Crystal, Symmetry, Theory, Result
W6Mo5Cr, P-1, r2SCAN meta-GGA, energy above hull 57 meV/atom; cohesive energy 6.57 eV/atom; states at Fermi level 0.49 per eV per atom; unenhanced Sommerfeld coefficient 13.9 mJ/(mol K²); density 14.62 g/cm³; formation energy with spin-orbit coupling 0.058 eV/atom
Y2GaAlGe, Pmmn, r2SCAN meta-GGA, energy above hull 95 meV/atom; cohesive energy 4.41 eV/atom; states at Fermi level 0.34 per eV per atom; unenhanced Sommerfeld coefficient 4.05 mJ/(mol K²); density 4.96 g/cm³
VMn2NiP2, Pmc21, r2SCAN meta-GGA, energy above hull 16 meV/atom; cohesive energy 4.44 eV/atom; states at Fermi level 0.14 per eV per atom; unenhanced Sommerfeld coefficient 1.98 mJ/(mol K²); density 6.37 g/cm³
SrIn2Sn2, R-3m, r2SCAN meta-GGA, energy above hull 99 meV/atom; cohesive energy 2.91 eV/atom; states at Fermi level 0.38 per eV per atom; unenhanced Sommerfeld coefficient 4.50 mJ/(mol K²); density 6.14 g/cm³; formation energy with spin-orbit coupling -0.291 eV/atom